Calculated properties

compound  space group  functional  electronic DOS at the Fermi energy [per eV per atom]
SnPtY  Pnma, #62  r²SCAN  0.42
Sn2IrMg2  C2/m, #12  r²SCAN  0.36